Calculated properties

GGA-PBEsol gives ScAg2Al [Fm-3m] a lowest optical phonon at the zone centre (negative if imaginary) of 98.59 cm⁻¹, a mean linear thermal expansion coefficient at 300 K of 14.74 10⁻⁶/K, a mean Grüneisen parameter at 300 K of 2.062, a heat capacity at constant pressure at 300 K of 98.28 J/(mol K) and an entropy at 298.15 K of 150.12 J/(mol K).

PET-OMAD-S (machine-learned potential) predicts that TaMo2 [Fmmm] has a lowest optical phonon at the zone centre (negative if imaginary) of 125.8 cm⁻¹, a mean linear thermal expansion coefficient at 300 K of 5.296 10⁻⁶/K, a mean Grüneisen parameter at 300 K of 1.520, a heat capacity at constant pressure at 300 K of 70.95 J/(mol K) and an entropy at 298.15 K of 93.87 J/(mol K).

GGA-PBEsol predicts that intermetallic TiAl₂ [Cmcm, orthorhombic] has a lowest optical phonon at the zone centre (negative if imaginary) of 173.1 cm⁻¹, a mean linear thermal expansion coefficient at 300 K of 10.74 10⁻⁶/K, a mean Grüneisen parameter at 300 K of 1.484, a heat capacity at constant pressure at 300 K of 68.91 J/(mol K) and an entropy at 298.15 K of 72.84 J/(mol K).

PET-OMAD-S (machine-learned potential) gives LiSbTe₂ [R3̄m, rhombohedral] a lowest optical phonon at the zone centre (negative if imaginary) of 51.87 cm⁻¹, a mean linear thermal expansion coefficient at 300 K of 32.81 10⁻⁶/K, a thermal expansion coefficient across the c axis at 300 K of 37.46 10⁻⁶/K, a thermal expansion coefficient along the c axis at 300 K of 23.51 10⁻⁶/K, a mean Grüneisen parameter at 300 K of 1.998 and a heat capacity at constant pressure at 300 K of 102.36 J/(mol K).

PET-OMAD-S (machine-learned potential) gives intermetallic ScAu₂Mg [Fm3̄m, cubic] a lowest optical phonon at the zone centre (negative if imaginary) of 63.82 cm⁻¹, a mean linear thermal expansion coefficient at 300 K of 15.63 10⁻⁶/K, a mean Grüneisen parameter at 300 K of 2.158, a heat capacity at constant pressure at 300 K of 97.84 J/(mol K) and an entropy at 298.15 K of 163.52 J/(mol K).

Experimentally, GeSe2 (amorphous) has a linear thermal expansion coefficient of 15.7 10⁻⁶/K. Experimentally, GeSe2 (phase not stated) has a heat capacity of 71.2 J/(mol K) (298.15 K) and a standard entropy of 115.4 J/(mol K) (298.15 K, adiabatic calorimetry). GGA-PBEsol gives cristobalite-like GeSe₂ [I4̄2d, tetragonal] a lowest optical phonon at the zone centre (negative if imaginary) of 47.10 cm⁻¹, a mean linear thermal expansion coefficient at 300 K of 12.24 10⁻⁶/K, a mean Grüneisen parameter at 300 K of 0.398, a heat capacity at constant pressure at 300 K of 70.83 J/(mol K) and an entropy at 298.15 K of 118.29 J/(mol K).

LDA predicts that LiPd2Sn [Fm-3m] has a lowest optical phonon at the zone centre (negative if imaginary) of 122.9 cm⁻¹, a mean linear thermal expansion coefficient at 300 K of 12.92 10⁻⁶/K, a mean Grüneisen parameter at 300 K of 2.070, a heat capacity at constant pressure at 300 K of 95.28 J/(mol K) and an entropy at 298.15 K of 138.68 J/(mol K).

PET-OMAD-S (machine-learned potential) predicts that In2AlP2As [I-4m2] has a lowest optical phonon at the zone centre (negative if imaginary) of 53.27 cm⁻¹, a mean linear thermal expansion coefficient at 300 K of 4.066 10⁻⁶/K, a mean Grüneisen parameter at 300 K of 0.530, a heat capacity at constant pressure at 300 K of 135.24 J/(mol K) and an entropy at 298.15 K of 186.96 J/(mol K).